DFT results

Crystal, Symmetry, experimental value, Functional, Remark, Result
a-Ta₇₉Cu₁₅Ti₆, -, -, r2SCAN, a learned potential made the glass; some cells are partly ordered, ρ 14.8 g/cc
Y₆SbS₄, "C2/m, monoclinic", -, r2SCAN, -, mass density 4.89 g/cc; ΔE vs. competing phases 45 meV/atom; atomization energy per atom 5.43 eV per atom; density of states at the Fermi level 0.40 per eV per atom
melt-quenched amorphous Y₀.₉₂Sc₀.₀₈O₁.₂₄₅N₀.₁₇, -, -, r2SCAN+rVV10, a learned potential made the glass, ρ 4.951 g/cc; E-modulus 105 GPa; average cation coordination 5.76; mean bond length 2.271 Å; ΔE_f -3.50 eV per atom
Co₁₉Ir₅, "P-6m2, hexagonal", -, r2SCAN, -, mass density 12.40 g/cc; atomization energy per atom 5.21 eV per atom; density of states at the Fermi level 0.77 per eV per atom
In₃AsS₃, "P2₁/m, monoclinic", -, PBEsol, -, mass density 5.368 g/cc; mean nearest-neighbour distance 2.592 Å; lattice parameter a 7.871 Å; length of lattice vector b 3.803 Å; lattice parameter c 10.66 Å; angle between the a and c axes of the conventional cell 91.26 degrees
ZrCo4Cu, F-43m, -, r2SCAN, -, mass density 8.49 g/cc
Cs₃NiCl₇, "P4/mbm, tetragonal", -, r2SCAN+U+rVV10, elastically unstable, mass density 3.56 g/cc
Ba₃CaTe₄, "P4/mmm, tetragonal", -, r2SCAN, -, mass density 4.816 g/cc; mean nearest-neighbour distance 3.361 Å; lattice parameter a 4.907 Å; lattice parameter c 13.78 Å; average Te-site bond length (6 nearest neighbors) 3.462 Å
K₆PdGe₂, "R-3m, rhombohedral", -, r2SCAN, -, mass density 2.52 g/cc; ΔE vs. competing phases 122 meV/atom; atomization energy per atom 1.96 eV per atom; density of states at the Fermi level 0.31 per eV per atom
melt-quenched amorphous Hf₀.₉₁Sc₀.₀₉O₀.₈₉₇N₀.₇₀₅, -, -, r2SCAN+rVV10, a learned potential made the glass, ρ 9.693 g/cc; E-modulus 163.577 GPa; average cation coordination 5.906; mean bond length 2.133 Å; ΔE_f -2.828 eV per atom
CaTl3, Pm-3m, -, r2SCAN+rVV10, -, mass density 9.93 g/cc; ΔE vs. competing phases -15 meV/atom; atomization energy per atom 2.62 eV per atom; density of states at the Fermi level 0.47 per eV per atom
HfInSeS, R3m, -, PBEsol, -, mass density 7.354 g/cc; mean nearest-neighbour distance 2.736 Å; lattice parameter a 3.558 Å; lattice parameter c 24.98 Å; average Hf-site bond length (6 nearest neighbors) 2.596 Å
Mg₃Se₂S, "Cmc2₁, orthorhombic", -, r2SCAN, -, mass density 2.91 g/cc; ΔE vs. competing phases 10 meV/atom; atomization energy per atom 3.72 eV per atom
PKU-5 (Al4B6O15), -, -, r2SCAN, -, mass density 2.80 g/cc; ΔE vs. competing phases -7 meV/atom; atomization energy per atom 6.65 eV per atom
dreyerite (bismuth vanadate), -, "density = 6.25 g/cm³ (dreyerite, X-ray)", r2SCAN+U, -, mass density 6.26 g/cc; ΔE vs. competing phases -56 meV/atom
Ti5C2S, P21/c, -, r2SCAN, -, mass density 4.68 g/cc; ΔE vs. competing phases 66 meV/atom; atomization energy per atom 6.15 eV per atom; density of states at the Fermi level 0.60 per eV per atom